Crystal  Space group  Case  Theory  Remark  Result
Mg3Rh2NiIn3  P-62m  neutral Mg-on-Rh antisite, 27-atom cell  SOGGA  -  density of states within about 0.4 eV of the Fermi level 0.465 states/eV per atom
hexagonal Cr2N  -  -  PBEsol  -  density of states within about 0.4 eV of the Fermi level 1.038 states/eV per atom
Mg2ZrPt3  No. 164  neutral missing Mg atom (v(Mg)) (site 1 of 3), 36-atom cell  r2SCAN+SOC  -  density of states within about 0.4 eV of the Fermi level 0.484 states/eV per atom
ordered Sc3PTe1.5S0.5  No. 2  N substitutional on P (N(P)), 1 in 6  r2SCAN  -  density of states within about 0.4 eV of the Fermi level 0.422 states/eV per atom
NbMoSeTe3  P-6m2  -1.5% uniaxial strain along [1-100]  r2SCAN+rVV10  -  density of states within about 0.4 eV of the Fermi level 0.539 states/eV per atom; energy relative to the unstrained cell 2.031 meV/atom; uniaxial stress, positive in tension -1.627 GPa
YbPdPtPb  P4/mmm  3 + 3 superlattice  r2SCAN  doubtful: two programs disagree under PBEsol  density of states within about 0.4 eV of the Fermi level 0.459 states/eV per atom
Ba2Mg6Ge3  No. 157  Si substitutional on Ge (Si(Ge)), 1 in 9  MS-PBEl  doubtful: the cell isn't fully relaxed  density of states within about 0.4 eV of the Fermi level 0.364 states/eV per atom
LiTi2C  No. 8  -  AM05  -  density of states within about 0.4 eV of the Fermi level 0.810 states/eV per atom
Pd3Te8  R-3  +0.8% uniaxial strain along [0001]  PBEsol  -  density of states within about 0.4 eV of the Fermi level 0.505 states/eV per atom; energy relative to the unstrained cell 0.483 meV/atom; uniaxial stress, positive in tension 0.715 GPa
Pb2SnNb3O9  No. 65  -  PBEsol  -  density of states within about 0.4 eV of the Fermi level 0.361 states/eV per atom
Au2Ag  No. 141  neutral missing Ag atom (v(Ag)), 24-atom cell  r2SCAN+SOC  -  density of states within about 0.4 eV of the Fermi level 0.305 states/eV per atom
LaScNi2Sn2  No. 164  As substitutional on Sn (As(Sn)), 25% As  PBEsol  -  density of states within about 0.4 eV of the Fermi level 0.607 states/eV per atom